Calculated properties

| Formula | Symmetry | Case | Theory | Result |
|---|---|---|---|---|
| CuSiAsSe | R3m | with the lattice vectors of CuSiAsS | SevenNet-0 (machine-learned potential) | lowest q = 0 optical phonon frequency ν_opt (minus sign if imaginary) 49.49 cm-1 |
| Ga4CO4 | I-4 | +1.5% axial strain in the [110] direction | r²SCAN | lowest q = 0 optical phonon frequency ν_opt (minus sign if imaginary) 158.0 cm-1; ⟨ε_∞⟩ 4.095; isotropically averaged refractive index n(λ → ∞) 2.024 |
| TlCs2Cl3 | Immm | (001)-plane biaxial strain: +1.5%, cell clamped out of plane | GGA-PBEsol | lowest q = 0 optical phonon frequency ν_opt (minus sign if imaginary) -56.40 cm-1 |
| Pd3AuW2 | Pmm2 | uniaxially strained by +2.4% along [001], zero transverse strain | EAM (force field) | lowest q = 0 optical phonon frequency ν_opt (minus sign if imaginary) 22.07 cm-1 |
| AlGeNO2 | Imma | - | SevenNet-l3i5+D3(BJ) (machine-learned potential) | lowest q = 0 optical phonon frequency ν_opt (minus sign if imaginary) -91.11 cm-1 |
| CdMg2Cu2 | I4/mmm | - | optB88-vdW | lowest q = 0 optical phonon frequency ν_opt (minus sign if imaginary) 66.11 cm-1 |
| ZrW3S8 | P-6m2 | - | LDA | lowest q = 0 optical phonon frequency ν_opt (minus sign if imaginary) 21.58 cm-1 |
| In2ZnLaCd | I-4m2 | - | GGA-PBEsol | lowest q = 0 optical phonon frequency ν_opt (minus sign if imaginary) 19.71 cm-1 |
| TaNb5S6 | P-31m | +3% biaxial strain in the (0001) plane, other dimensions held | GGA-PBEsol | lowest q = 0 optical phonon frequency ν_opt (minus sign if imaginary) 87.64 cm-1 |
| wolframite-type scandium orthotantalate | P2/c | -1% axial strain in the [010] direction | GGA-PBEsol | lowest q = 0 optical phonon frequency ν_opt (minus sign if imaginary) 112.8 cm-1; ⟨ε_∞⟩ 5.117; isotropically averaged refractive index n(λ → ∞) 2.262 |
| ordered AgTe0.5S1.5 | Cc | - | r²SCAN | lowest q = 0 optical phonon frequency ν_opt (minus sign if imaginary) 32.02 cm-1; ⟨ε_∞⟩ 7.886; isotropically averaged refractive index n(λ → ∞) 2.808 |
| CrInCaF6 | P312 | - | SevenNet-l3i5 (machine-learned potential) | lowest q = 0 optical phonon frequency ν_opt (minus sign if imaginary) 54.36 cm-1 |